DFT results

Rb2SiS3 in #12 was studied in r²SCAN+rVV10, where its second-order elastic constant C46 equals -1.4 GPa.

Within r²SCAN+rVV10 and r²SCAN, Ba2MgAsP in #36 is found to have a second-order elastic constant C44 of 20.7 GPa, a second-order elastic constant C55 of 32.8 GPa and a second-order elastic constant C66 of 30.4 GPa.

Within r²SCAN, CaPdScO4 in C2/c is found to have a second-order elastic constant C46 of -8.4 GPa.

CuCoZrS4 in #74 was studied in r²SCAN, where its second-order elastic constant C11 equals 170 GPa, its second-order elastic constant C12 equals 56.6 GPa, its second-order elastic constant C13 equals 71.5 GPa, its second-order elastic constant C22 equals 168 GPa, its second-order elastic constant C23 equals 77.6 GPa and its second-order elastic constant C33 equals 134 GPa.

MgInAlTe4 in #82 was studied in r²SCAN+rVV10 and r²SCAN, where its second-order elastic constant C16 equals 1.5 GPa.

BaAuSb3 in #11 was studied in r²SCAN+rVV10, where its second-order elastic constant C11 equals 85.7 GPa, its second-order elastic constant C12 equals 47.9 GPa, its second-order elastic constant C13 equals 36.9 GPa, its second-order elastic constant C22 equals 65.2 GPa, its second-order elastic constant C23 equals 40.4 GPa and its second-order elastic constant C33 equals 71.8 GPa.

LaGeBi in #63 was studied in r²SCAN+rVV10, where its second-order elastic constant C44 equals 40.3 GPa, its second-order elastic constant C55 equals 62.8 GPa and its second-order elastic constant C66 equals 37.1 GPa.

Ba2Cu3AgSb4 in #115 was studied in r²SCAN+rVV10, where its second-order elastic constant C11 equals 95.4 GPa, its second-order elastic constant C12 equals 50.0 GPa, its second-order elastic constant C13 equals 50.1 GPa, its second-order elastic constant C33 equals 97.8 GPa, its second-order elastic constant C44 equals 37.1 GPa and its second-order elastic constant C66 equals 30.7 GPa.